DFT results

SSeTi4 (P-6m2) by r2SCAN meta-GGA => volume of the unit cell 100.7 Å³, number of formula units Z 1
GaInPSb (R3m) by DFT (PBEsol) => volume of the unit cell (hexagonal axes) 322.8 Å³, number of atoms in the cell 12
Hf2Rh (I4/mmm) by r2SCAN meta-GGA => volume of the unit cell (Z = 2) 111.0 Å³
tribarium tungstate (P-1) by r2SCAN+U => volume of the unit cell (50 atoms) 828.5 Å³
CaCo2Ge2Mg (P-3m1) by r2SCAN meta-GGA => volume of the unit cell 102.9 Å³, number of atoms in the cell 6
bytízite (Cu3SbSe3) by MS2 => volume of the unit cell 564.2 Å³, number of formula units Z 4
titanium(IV) oxide (Pna21) by DFT (PBEsol) => volume of the unit cell 289.3 Å³, number of atoms in the cell 12, volume per atom 24.11 Å³
L10 AgPd (P4/mmm) by rVV10 => volume of the unit cell (Z = 1) 33.70 Å³, volume per atom 16.85 Å³
MgGeO3 (R-3c) by r2SCAN meta-GGA => volume of the unit cell (hexagonal axes, 30 atoms) 324.9 Å³, volume per atom 10.83 Å³
antiperovskite GaNNi3 by r2SCAN meta-GGA => volume of the unit cell (5 atoms) 52.50 Å³
IInTe (P21/c) by optB88-vdW => volume of the unit cell (Z = 4) 444.5 Å³
NbP (Pnma) by DFT-LDA => volume of the unit cell 125.7 Å³, number of atoms in the cell 8